Calculated properties

vanadium aluminum carbide (V<sub>3</sub>AlC) (space group Pm-3m, no. 221) / DFT-PBEsol / V/N 12.3 A^3/atom
barium scandium oxide (Ba<sub>3</sub>Sc<sub>4</sub>O<sub>9</sub>) (space group R-3, no. 148) / DFT-r2SCAN / V/N 14.4 A^3/atom